[r2SCAN+rVV10] Cu0.9Ag0.1InTe2 (I-42d), substitutionally disordered alloy: alloy formation energy relative to the end members = 1.7 meV/atom, enthalpic interaction parameter = 0.075 eV per shared site, crystallographic density D_x = 6.03 g/cm^3, relative volume of mixing ΔV_mix/V_Vegard = 0.0 %
[r2SCAN+rVV10] Mo0.75Nb0.25Se2 (R3m), substitutionally disordered alloy: alloy formation energy relative to the end members = 7.1 meV/atom, enthalpic interaction parameter = 0.114 eV per shared site, net spin moment m_s = 0.03 μB/atom, crystallographic density D_x = 6.73 g/cm^3, relative volume of mixing ΔV_mix/V_Vegard = -1.3 %
[DFT-r2SCAN] CuAgO (Pn-3m), substitutionally disordered alloy (remark: The cell didn't keep the structure that is given, since it was strained by 7%, so its values are those of a distorted form): alloy formation energy relative to the end members = -14.9 meV/atom, enthalpic interaction parameter = -0.089 eV per shared site, crystallographic density D_x = 6.84 g/cm^3, relative volume of mixing ΔV_mix/V_Vegard = 0.6 %
[DFT-r2SCAN] Ti2Al0.25In0.75C (P63/mmc), substitutionally disordered alloy: alloy formation energy relative to the end members = 3.6 meV/atom, enthalpic interaction parameter = 0.078 eV per shared site, crystallographic density D_x = 5.66 g/cm^3, relative volume of mixing ΔV_mix/V_Vegard = 0.0 %
[r2SCAN+rVV10] InAlSb (11.1% In) (F-43m), substitutionally disordered alloy: alloy formation energy relative to the end members = 2.4 meV/atom, enthalpic interaction parameter = 0.048 eV per shared site, crystallographic density D_x = 4.43 g/cm^3, relative volume of mixing ΔV_mix/V_Vegard = -0.2 %
[DFT-r2SCAN] Sc0.75Zr0.25Au3 (Pmmn), substitutionally disordered alloy: alloy formation energy relative to the end members = -2.1 meV/atom, enthalpic interaction parameter = -0.044 eV per shared site, crystallographic density D_x = 14.91 g/cm^3, relative volume of mixing ΔV_mix/V_Vegard = 0.0 %
[DFT-r2SCAN] (In0.25Al0.75)2O3 (R-3c), substitutionally disordered alloy: alloy formation energy relative to the end members = 85.5 meV/atom, enthalpic interaction parameter = 1.140 eV per shared site, crystallographic density D_x = 5.08 g/cm^3, relative volume of mixing ΔV_mix/V_Vegard = 0.9 %
[r2SCAN+U] Ba5V2.5Cr2.5O14 (P-3m1), substitutionally disordered alloy (remark: The cell didn't keep the structure that is given, since the atoms of one kind of site moved 0.15 Å together, so its values are those of a distorted form): alloy formation energy relative to the end members = -21.0 meV/atom, enthalpic interaction parameter = -0.402 eV per shared site, crystallographic density D_x = 5.60 g/cm^3, relative volume of mixing ΔV_mix/V_Vegard = 0.2 %